Computed values

## AgSr$_4$Te$_5$ in No. 87
r2SCAN meta-GGA results
unit cell volume: 712.4 Å³
number of formula units Z: 2
volume per atom: 35.62 Å³